Calculated properties

At the r2SCAN+D3(BJ) level, Nb2O2IBr3 (space group P1) shows an I–neighbour distance averaged over the 2 closest atoms of 2.865 Å.